According to SOGGA, Al3 Ni3 Pt1 Ru1 (Amm2) has a unit cell volume (Z = 2) of 196.9 Å³. According to DFT (r2SCAN), B1 Hf3 N1 (P2_1/m) has a cell volume V of 144.4 Å³, a number of atoms in the cell of 10 and a volume per atom of 14.44 Å³. At the PET-OMat-S (machine-learned potential) level, Ag1 Cu2 La8 (C2/m) shows a cell volume of 677.7 Å³ and a number of formula units Z of 2. At the DFT (r2SCAN) level, GdIrPt (P4122) shows a cell volume V (Z = 4) of 221.4 Å³. At the DFT (r2SCAN) level, Cu2 Si2 Zr1 (I4/mmm) shows a conventional cell volume of 142.5 Å³ and a number of atoms in the cell of 10. According to DFT (PBEsol), Co2 Fe3 Ni1 (P4/mmm) has a unit cell volume of 65.85 Å³ and a number of atoms in the cell of 6. At the DFT (r2SCAN) level, La1 Ni2 O6 Y1 (P2_1) shows a volume of the conventional unit cell of 219.4 Å³, a number of atoms in the cell of 20 and a volume per atom of 10.97 Å³. At the DFT (LDA) level, K1 Na1 P2 Zn2 (P4mm) shows a volume of the unit cell of 117.6 Å³ and a number of formula units Z of 1.